DFT results

We ran r²SCAN on ZnGaON in Pmc21 and found that its mean onsite force constant of the zinc atoms is 174 N/m, its mean onsite force constant of the gallium atoms is 297 N/m, its mean onsite force constant of the oxygen atoms is 186 N/m and its mean onsite force constant of the nitrogen atoms is 314 N/m.